Task: estimate the r2SCAN with HSE06 band edges result for a vacancy on the O sublattice (V_O) in BeCd₂O₃ [Cmc2₁] (site 4a at 0 0.41 0.16) (remark: further charges may be stable).
Answer: no. of unpaired e⁻ (charge +2) 0.00, no. of unpaired e⁻ (charge +1) 1 and no. of unpaired e⁻ (charge 0) 0.00

Q: What does r2SCAN+U give for Mn₂NbNi₃O₈ [C2/m]?
A: The enthalpy of formation is -1.9 eV per atom.

Q: What does r2SCAN give for the SiVZr (1 0 1) surface [P4/nmm] (a half-occupied layer of Zr termination above Zr and, on the other side, a half-occupied layer of Zr termination above V)?
A: The surface energy γ̄ (mean of top and bottom surfaces) is 2.74 J/m² and the average tensile surface stress (τ11 + τ22)/2 is 1.0 N/m.

Q: What does HSE06 give for C12H12N4O3 [P-1]?
A: The theoretical Eg (direct) is 2.91 eV and the bandgap calculated with spin–orbit coupling (SOC) is 2.86 eV.